crystal & space group & functional & colour CIELAB (L*) & colour CIELAB (a*) & colour CIELAB (b*) & colour CIELAB (C*) \\
\hline
Ca2PdAu & P21/m & DFT (r2SCAN) & 79 & 1 & 8 & 8 \\